Task: estimate the hybrid DFT (HSE06) result for HfSnO$_{4}$ (P2$_{1}$2$_{1}$2, no. 18).
Answer: theoretical minimum direct energy gap 4.93 eV, theoretical density 8.30 g/cc and formation energy with respect to competing phases 38 meV atom⁻¹

Task: estimate the DFT (r2SCAN) result for cubic perovskite ScRh$_{3}$B.
Answer: E$_{f}$ -0.8 eV per atom

Q: What does DFT (PBE) give for KNi2Se3 (R-3m)?
A: The E$_{f}$ is -0.5 eV per atom.

Q: What does DFT (PBEsol) give for antifluorite Li2Se (Fm-3m) (+1% biaxial strain in the (111) plane)?
A: The frequency of the lowest Γ-point optical mode (negative values denote imaginary frequencies) is 275.8 1/cm, the orientation-averaged phonon thermal conductivity at room temperature is 9.583 W m⁻¹ K⁻¹, the κ$_{lat}$ ⊥ c at room temperature is 9.452 W m⁻¹ K⁻¹, the phonon thermal conductivity along the c-axis at room temperature is 9.845 W m⁻¹ K⁻¹ and the direction-averaged lattice contribution to the thermal conductivity at room temperature with every element isotopically pure is 10.36 W m⁻¹ K⁻¹.

Task: estimate the DFT (r2SCAN) result for SrZnBi2 (I4/mmm).
Answer: E$_{f}$ -0.5 eV per atom

Task: estimate the VASP (PBE) result for As incorporated in Si(001) at ε = −4% under Al exposure with Δμ(Al) = −0.33 eV.
Answer: surface free energy 1.20 J/m^2, threshold chemical potential for clearing -0.403 eV, distance in chemical potential to a phase boundary 0.073 eV and energy change upon segregation ΔE$_{seg}$ -1.45 eV

Task: estimate the HSEsol result for LiBaBr$_{3}$ (Pnma, no. 62).
Answer: total magnetic moment per atom 0.0 Bohr magnetons per atom

Q: What does DFT (r2SCAN) give for LiZnIn$_{3}$P$_{4}$ (P-4m2, no. 115)?
A: The theoretical density is 4.47 g/cc, the formation energy with respect to competing phases is 29 meV atom⁻¹ and the cohesive energy per atom is 3.08 eV per atom.

Q: What does VASP (PBE, rigid bands) give for CCH|Si3|H with 12.5×10¹² electrons per cm²?
A: The Stark shift of E$_{g}$ is 10 meV and the gate-stack CET is 2.00 nm.

Task: estimate the r2SCAN+rVV10 result for KCl3 (P-3c1).
Answer: E$_{f}$ -1.3 eV per atom

Q: What does HSE06@PBE give for CaGaSiH (P3m1, no. 156)?
A: The theoretical direct gap E$_{g}$,dir is 1.814 eV.

Q: What does DFT (PBE) give for Y2MgMnO6 (P21/c)?
A: The theoretical density is 5.27 g/cc, the formation energy with respect to competing phases is -11 meV atom⁻¹ and the cohesive energy per atom is 6.13 eV per atom.

Q: What does DFT (r2SCAN) give for RbZr$_{2}$F$_{9}$ (Pnma, no. 62)?
A: The volume is 12 A^3/atom.

As measured, Nb3Sn (Pm-3n) has a band gap of 0 eV (A15, a metal, no gap).
Q: What does AM05 give for A15 niobium-tin?
A: The theoretical band gap is 0.0 eV.

Task: estimate the DFT (r2SCAN) result for CsCaFeTe3 (Cmcm).
Answer: largest local moment 3.53 Bohr magnetons, μ_0M_s 0.00 T and magnetic energy difference ΔE = E$_{other}$ − E$_{FM}$ (lowest-energy other order) -167 meV per magnetic atom

Q: What does DFT (PBEsol) give for purple plague (AuAl2) (Fm-3m) (-1% biaxial strain in the (001) plane)?
A: The ab-plane ρ × λ is 10.17 10⁻¹⁶ Ω m², the ρλ along the c-axis is 9.547 10⁻¹⁶ Ω m², the energy relative to the unstrained structure is 1.261 meV atom⁻¹ and the half-trace of the in-plane stress tensor (compression negative) is -1.147 GPa.